First-principles data

r²SCAN+rVV10 with HSE06 band edges predicts that V_Te in zinc-blende CdTe [F-43m] (in the growth limit that most favours this defect) (remark: further charges may be stable) has a defect formation energy at mid-gap of 1.80 eV.
r²SCAN with HSE06 band edges gives Ga on Al's site in chalcopyrite GaAlAs2 [I-42d] (in the growth that favours it most) a defect formation energy at mid-gap of -0.01 eV.
r²SCAN with HSE06 band edges predicts that Si_Be in BeZnSi2N4 [I-4] (in the growth limit that most favours this defect) (remark: further charges may be stable) has a defect formation energy at mid-gap of 0.64 eV.
r²SCAN with HSE06 band edges gives N_Se in AlGaCu2Se2S2 [C2] (in the growth limit that most favours this defect) (remark: further charges may be stable) a defect formation energy at mid-gap of 1.75 eV.
r²SCAN+rVV10 with HSE06 band edges gives F_i in 2H-WS2 (in the growth limit that most favours this defect) a defect formation energy at mid-gap of 1.84 eV.
r²SCAN+rVV10 with HSE06 band edges predicts that N on Te's site in BaCaTe4 [P4/nbm] (in the growth that favours it most) has a defect formation energy at mid-gap of 3.60 eV.
r²SCAN with HSE06 band edges gives Te_Sb in AgCaSb [Pnma] (in the growth limit that most favours this defect) (remark: further charges may be stable) a defect formation energy at mid-gap of 1.37 eV.
r²SCAN with HSE06 band edges gives P on S's site in pyrite-type CdS2 [Pa-3] (in the growth that favours it most) (remark: further charges may be stable) a defect formation energy at mid-gap of 1.69 eV.
r²SCAN with HSE06 band edges gives Zn on Ga's site in defect chalcopyrite ZnGa2Se4 [I-4] (site 2b at 0 0 0.5, in the growth that favours it most) (remark: further charges may be stable) a defect formation energy at mid-gap of 0.18 eV.
r²SCAN with HSE06 band edges predicts that V_Se in Na2Se3 [Pnma] (4c site at fractional coordinates (0.25, 0.25, 0.84), growth optimized for forming this defect) (remark: further charges may be stable) has a defect formation energy at mid-gap of 0.69 eV.
r²SCAN with HSE06 band edges predicts that F_O in delafossite ScAgO2 [R-3m] (Δμ from equilibrium with the host's decomposition products) has a defect formation energy at mid-gap of 1.52 eV.
r²SCAN with HSE06 band edges predicts that Li_Hg in GaHg2AgS4 [I-42m] (in the growth limit that most favours this defect) has a defect formation energy at mid-gap of 0.34 eV.
r²SCAN with HSE06 band edges gives N_Se in IrBiSe [P2_13] (in the growth limit that most favours this defect) a defect formation energy at mid-gap of 4.17 eV.
r²SCAN with HSE06 band edges gives Vac_V in tetragonal scheelite VBiO4 [I4_1/a] (in the growth limit that most favours this defect) a defect formation energy at mid-gap of 4.19 eV.
r²SCAN with HSE06 band edges gives Zr_Sc in Sc2KF7 [Cmmm] (in the growth limit that most favours this defect) a defect formation energy at mid-gap of -2.29 eV.
r²SCAN with HSE06 band edges gives N on S's site in TlAlGeS3 [P21/m] (site 2e at 0.64 0.25 0.4, in the growth that favours it most) a defect formation energy at mid-gap of 1.22 eV.